Calculated properties

Au₄Si [No. 121]
functional: r2SCAN meta-GGA
energy above hull (E_hull): 0.0 meV atom⁻¹
cohesion energy: 3.69 eV atom⁻¹
Fermi-level density of states: 0.10 per eV per atom
γ_bare: 1.15 mJ/(mol K²)
crystallographic density D_x: 15.03 g/cm^3
heat of formation with spin-orbit effects included: -0.024 eV atom⁻¹

ScIrGe [Pnma]
functional: r2SCAN meta-GGA
energy above hull (E_hull): 0.0 meV atom⁻¹
cohesion energy: 6.05 eV atom⁻¹
Fermi-level density of states: 0.24 per eV per atom
γ_bare: 1.74 mJ/(mol K²)
crystallographic density D_x: 10.3 g/cm^3
heat of formation with spin-orbit effects included: -1.027 eV atom⁻¹

LaCo₂Zn₂ [No. 12]
functional: r2SCAN meta-GGA
energy above hull (E_hull): 157 meV atom⁻¹
cohesion energy: 3.35 eV atom⁻¹
Fermi-level density of states: 0.51 per eV per atom
γ_bare: 6.00 mJ/(mol K²)
crystallographic density D_x: 7.00 g/cm^3

ZrZnGe [No. 139]
functional: r2SCAN meta-GGA
energy above hull (E_hull): 0.0 meV atom⁻¹
cohesion energy: 4.28 eV atom⁻¹
Fermi-level density of states: 0.36 per eV per atom
γ_bare: 2.55 mJ/(mol K²)
crystallographic density D_x: 7.31 g/cm^3

Sc3PdSi3 [C2/m]
functional: r2SCAN meta-GGA
energy above hull (E_hull): 14 meV atom⁻¹
cohesion energy: 5.25 eV atom⁻¹
Fermi-level density of states: 0.40 per eV per atom
γ_bare: 6.58 mJ/(mol K²)
crystallographic density D_x: 4.41 g/cm^3

Ca₃NiGa₂ [No. 62]
functional: r2SCAN meta-GGA
energy above hull (E_hull): 49 meV atom⁻¹
cohesion energy: 3.16 eV atom⁻¹
Fermi-level density of states: 0.73 per eV per atom
γ_bare: 10.38 mJ/(mol K²)
crystallographic density D_x: 3.50 g/cm^3

SrCa₃Cu [No. 221]
functional: r2SCAN meta-GGA
energy above hull (E_hull): 46 meV atom⁻¹
cohesion energy: 2.40 eV atom⁻¹
Fermi-level density of states: 0.56 per eV per atom
γ_bare: 6.55 mJ/(mol K²)
crystallographic density D_x: 2.32 g/cm^3

La₂Cu₃Sn₆ [No. 107]
functional: r2SCAN meta-GGA
energy above hull (E_hull): 21 meV atom⁻¹
cohesion energy: 3.98 eV atom⁻¹
Fermi-level density of states: 0.33 per eV per atom
γ_bare: 8.6 mJ/(mol K²)
crystallographic density D_x: 7.43 g/cm^3
heat of formation with spin-orbit effects included: -0.425 eV atom⁻¹

Sr₃In₂Bi₃ [No. 63]
functional: r2SCAN+rVV10
energy above hull (E_hull): 123 meV atom⁻¹
cohesion energy: 3.04 eV atom⁻¹
Fermi-level density of states: 0.21 per eV per atom
γ_bare: 4.08 mJ/(mol K²)
crystallographic density D_x: 6.89 g/cm^3
heat of formation with spin-orbit effects included: -0.688 eV atom⁻¹

Ba₂SnN₂ [No. 64]
functional: r2SCAN meta-GGA
energy above hull (E_hull): 137 meV atom⁻¹
cohesion energy: 3.99 eV atom⁻¹
Fermi-level density of states: 0.07 per eV per atom
γ_bare: 0.75 mJ/(mol K²)
crystallographic density D_x: 5.87 g/cm^3
heat of formation with spin-orbit effects included: -0.609 eV atom⁻¹

Au2In3 [P63/mmc]
functional: r2SCAN meta-GGA
energy above hull (E_hull): 2 meV atom⁻¹
cohesion energy: 3.11 eV atom⁻¹
Fermi-level density of states: 0.36 per eV per atom
γ_bare: 4.20 mJ/(mol K²)
crystallographic density D_x: 10.59 g/cm^3
heat of formation with spin-orbit effects included: -0.313 eV atom⁻¹

BaAgInSn2 [I4mm]
functional: r2SCAN meta-GGA
energy above hull (E_hull): 6 meV atom⁻¹
cohesion energy: 3.23 eV atom⁻¹
Fermi-level density of states: 0.37 per eV per atom
γ_bare: 4.35 mJ/(mol K²)
crystallographic density D_x: 6.91 g/cm^3
heat of formation with spin-orbit effects included: -0.465 eV atom⁻¹